Calculated properties

PBEsol, harmonic gives orthorhombic CaTiO3 a ratio of the lowest phonon gap's upper edge to its lower (1 if there is no gap) by PBEsol of 1.32, a zero-point energy by PBEsol of 62.9 meV per atom and a vibrational entropy at 298 K by PBEsol of 96.5 J/(mol K). In experiments on CaTiO3 (Pnma), the standard entropy is 93.722 J/(mol K) (perovskite, 298 K).
r2SCAN gives rhombohedral Y-Mg-Rh compound YMg3Rh8 in R3m an energy above hull of 40 meV/atom, a cohesive energy of 4.80 eV/atom, a states at Fermi level of 0.77 per eV per atom, an unenhanced Sommerfeld coefficient of 21.7 mJ/(mol K²) and a density of 8.37 g/cm³.
PBEsol+DMFT predicts that Z-phase TaCrN in P4/nmm (+0.5% biaxial strain in the (100) plane) has an electronic heat capacity coefficient γ of 2.700 mJ/(mol K²).
r2SCAN predicts that orthorhombic Ba-Pd-Ag-In compound BaPdAg2In in Imm2 has an energy above hull of 81 meV/atom, a cohesive energy of 3.22 eV/atom, a states at Fermi level of 0.48 per eV per atom, an unenhanced Sommerfeld coefficient of 5.70 mJ/(mol K²) and a density of 7.74 g/cm³.
r2SCAN gives tetragonal Cu2PdSnSe4 (copper palladium tin selenide) in I-42m an energy above hull of 97 meV/atom, a cohesive energy of 3.43 eV/atom, a states at Fermi level of 0.69 per eV per atom, an unenhanced Sommerfeld coefficient of 12.96 mJ/(mol K²), a density of 6.02 g/cm³ and a formation energy with spin-orbit coupling of -0.270 eV/atom.
r2SCAN gives orthorhombic Ba3CrO6 (barium chromium oxide) in Cmc21 a vibrational entropy (50 K) of 45 J/(mol K), a vibrational entropy (100 K) of 111 J/(mol K), a vibrational entropy (200 K) of 215 J/(mol K), a vibrational entropy (298 K) of 291 J/(mol K), a vibrational entropy (600 K) of 444 J/(mol K) and a vibrational entropy (1000 K) of 566 J/(mol K).
PBEsol+DMFT gives VAu in P4/nmm (at 16 GPa) an electronic heat capacity coefficient γ of 13.472 mJ/(mol K²).
r2SCAN gives orthorhombic Sc-Ag-Al compound ScAg6Al6 in Immm an energy above hull of 53 meV/atom, a cohesive energy of 3.43 eV/atom, a states at Fermi level of 0.27 per eV per atom, an unenhanced Sommerfeld coefficient of 8.3 mJ/(mol K²) and a density of 6.43 g/cm³.
r2SCAN predicts that tetragonal Sc-Hf-Ru-Rh compound ScHfRuRh in P4mm has an energy above hull of 33 meV/atom, a cohesive energy of 6.47 eV/atom, a states at Fermi level of 0.28 per eV per atom, an unenhanced Sommerfeld coefficient of 2.64 mJ/(mol K²), a density of 10.58 g/cm³ and a formation energy with spin-orbit coupling of -0.939 eV/atom.
r2SCAN gives tetragonal Y2CoRhC (yttrium cobalt rhodium carbide) in P4/mmm an energy above hull of 97 meV/atom, a cohesive energy of 5.68 eV/atom, a states at Fermi level of 0.39 per eV per atom, an unenhanced Sommerfeld coefficient of 4.60 mJ/(mol K²) and a density of 6.71 g/cm³.
r2SCAN gives orthorhombic Mg-Ag-Zn compound Mg2Ag4Zn in Cmmm an energy above hull of 97 meV/atom, a cohesive energy of 2.39 eV/atom, a states at Fermi level of 0.30 per eV per atom, an unenhanced Sommerfeld coefficient of 5.04 mJ/(mol K²) and a density of 7.00 g/cm³.
r2SCAN gives tetragonal Sc2Rh5SiB2 in P4/mbm an energy above hull of 0.0 meV/atom, a cohesive energy of 6.20 eV/atom, a states at Fermi level of 0.20 per eV per atom, an unenhanced Sommerfeld coefficient of 4.6 mJ/(mol K²) and a density of 8.44 g/cm³.
PBEsol+DMFT predicts that tetragonal V-Ir-In compound VIr3In2 in P4/mmm has an electronic heat capacity coefficient γ of 12.948 mJ/(mol K²).
PBEsol+DMFT predicts that MgRh2AgB in P4/mmm has an electronic heat capacity coefficient γ of 1.535 mJ/(mol K²).
r2SCAN gives hexagonal Ti-Cu-Ga compound TiCuGa in P63/mmc an energy above hull of 0.0 meV/atom, a cohesive energy of 4.19 eV/atom, a states at Fermi level of 0.61 per eV per atom, an unenhanced Sommerfeld coefficient of 4.29 mJ/(mol K²) and a density of 6.98 g/cm³.
r2SCAN predicts that orthorhombic Hf-Co-Cu compound Hf6Co5Cu in Immm has an energy above hull of 22 meV/atom, a cohesive energy of 5.83 eV/atom, a states at Fermi level of 0.40 per eV per atom, an unenhanced Sommerfeld coefficient of 11.4 mJ/(mol K²), a density of 12.31 g/cm³ and a formation energy with spin-orbit coupling of -0.360 eV/atom.